formula, symmetry, method, result
NbTiMoN₃, Amm2, PBEsol, cell volume 119.6 Å³; number of atoms in the cell 12
CsNaSe, P-6m2, r²SCAN+D3(BJ), cell volume 105.8 Å³; number of atoms in the cell 3
Mn₂NiHg₂, I4/mmm, r2SCAN, cell volume (Z = 2) 168.8 Å³
Ba₂ZrSnSe₆, P4/mmm, PBE, cell volume 309.2 Å³; number of atoms in the cell 10
TlGe₃Br₇, C2/m, r²SCAN+rVV10, cell volume (22 atoms) 627.9 Å³; volume per atom 28.54 Å³
KY₂F₇, Cmmm, SevenNet-0+D3(BJ) (machine-learned potential), cell volume (Z = 2) 347.2 Å³
Sn₇Pb₂Si₅, R3m, r2SCAN, cell volume (hexagonal axes) 1267 Å³; number of formula units Z 3
boron nitride (BN), P-6m2, PBE+rVV10L, cell volume 36.97 Å³; number of formula units Z 2
MgScSe₂I, I-4m2, PBEsol, cell volume 289.1 Å³; number of atoms in the cell 10
lead(II) oxide (PbO), P6₃mc, rev-vdW-DF2, cell volume (4 atoms) 86.44 Å³
AsGaSe₂Te, R3m, PBE+D3(BJ), "cell volume (hexagonal axes, 15 atoms) 353.3 Å³"
SbAsTe3, R3m, r²SCAN+D4, cell volume (hexagonal axes) 461.1 Å³; number of atoms in the cell 15
Rb₂KInBr₄, P2/m, MACE-MPA-0 (machine-learned potential), cell volume (Z = 1) 323.8 Å³
ordered Ba₀.₅Sr₀.₅F, R-3m, LDA, "cell volume (hexagonal axes, 12 atoms) 317.0 Å³"
MgPd₂Ag, Fm-3m, HSE06, cell volume (16 atoms) 256.3 Å³
Nb₂HgZn₂Al₂Si₂, Amm2, r2SCAN, cell volume (Z = 16) 2364 Å³
BaSrF₂Cl₂, Imma, SevenNet-l3i5 (machine-learned potential), cell volume 539.6 Å³; number of atoms in the cell 24
CaCu₂Al₂, I4/mmm, r2SCAN, cell volume 176.9 Å³; number of atoms in the cell 10
K₅Au₃Hf₄O₁₂, P-62m, r2SCAN, cell volume (Z = 1) 369.6 Å³
Ta8CuAuGa2, P422, PBEsol, cell volume (12 atoms) 199.8 Å³
magnetoplumbite-type strontium hexaferrite, -, B3LYP, cell volume 706.6 Å³; number of formula units Z 2
Cu₂NF, I4₁/amd, SevenNet-l3i5 (machine-learned potential), cell volume (16 atoms) 170.4 Å³
Mg2VPN4, Fmm2, PBEsol, cell volume 353.1 Å³; number of atoms in the cell 32
CoNi₄Be₈, P2/m, r2SCAN, cell volume 221.8 Å³; number of atoms in the cell 26